When Sc4Se4S (C2/m) is calculated with r²SCAN, the net magnetic moment is 0.00 μB per formula unit. When Hf$_{3}$Os$_{2}$Bi$_{2}$ (I4/mmm) is calculated with r²SCAN, the net magnetic moment is 0.00 μB/formula unit. We ran HSE06 on Hf5MnFe4 (P4/mmm) (remark: doubtful: the run may have ended in a false, metastable or unconverged electronic or spin state; other calculations of this phase find no net moment) and found that its total spin moment is 0.61 μB/formula unit. When Co2PtNiAl2 (P4mm) is calculated with AM05 (remark: another spin order may be lower), the net moment per formula unit is 1.59 μB. We ran r²SCAN+U on BaYCo$_{4}$O$_{7}$ (Cmc2$_{1}$) and found that its magnetic moment per formula unit is 0.00 μB. We ran r²SCAN on Zr$_{2}$CrB$_{2}$ (P4/mbm) and found that its magnetic moment is 0.00 μB per formula unit. When Ni$_{6}$SiTe$_{2}$ (I4mm) is calculated with r²SCAN+rVV10 (remark: the magnetic order is undecided), the net moment is 0.27 μB/formula unit. We ran r²SCAN on LiMg$_{4}$Cd$_{4}$ (P$\bar{3}$m1) and found that its total magnetic moment is 0.00 μB per formula unit. We ran HSE06 on Co$_{4}$NiCu$_{5}$ (P3m1) (remark: another spin order may be lower) and found that its net moment is 8.16 μB per formula unit. When MnCo5Ga2 (I4/mmm) is calculated with PBEsol, the net magnetic moment per formula unit is 8.93 μB. We ran r²SCAN+U on CaFe3Si4O12 (P21) and found that its total magnetic moment is 0.00 μB per formula unit. We ran r²SCAN on FePd (R$\bar{3}$m) and found that its net magnetic moment is 3.38 μB/formula unit. We ran r²SCAN on Pa$_{5}$Sc$_{3}$ (P4/mmm) and found that its net moment per formula unit is 0.00 μB. When Sr$_{5}$Nb$_{4}$O$_{15}$ (P321) is calculated with r²SCAN, the magnetic moment per formula unit is 0.00 μB. We ran r²SCAN on HfCr4Al (F-43m) and found that its total magnetic moment is 0.00 μB per formula unit. We ran r²SCAN on LiPd$_{2}$Cu (R$\bar{3}$m) and found that its magnetic moment is 0.00 μB per formula unit. When Ti2AuN (P4/nmm) is calculated with r²SCAN (remark: the magnetic order is undecided), the total magnetic moment per formula unit is 0.42 μB. When ScIrCo$_{4}$ (F$\bar{4}$3m) is calculated with HISS (remark: another spin order may be lower), the net magnetic moment is 7.21 μB/formula unit. When LuS$_{2}$ (Pnma) is calculated with vdW-DF3-opt2, the net moment is 0.00 μB per formula unit. We ran r²SCAN on V$_{3}$PtS$_{7}$Te (R3m) (remark: another spin order may be lower) and found that its magnetic moment is 3.26 μB per formula unit. We ran PBEsol+U+SOC on LiSmS$_{2}$ (R$\bar{3}$m) (remark: other calculations of this phase find no net moment) and found that its total spin moment is 4.96 μB per formula unit. We ran r²SCAN on Sr$_{2}$Sc$_{2}$Te$_{5}$ (Pnma) and found that its total magnetic moment is 0.00 μB per formula unit. When RbRuF$_{6}$ (R$\bar{3}$m) is calculated with LAK (remark: other calculations of this phase find no net moment), the total magnetic moment per formula unit is 3.00 μB. When TiCo$_{3}$ (Fm$\bar{3}$m) is calculated with AM05+SOC, the net magnetic moment is 3.48 μB per formula unit.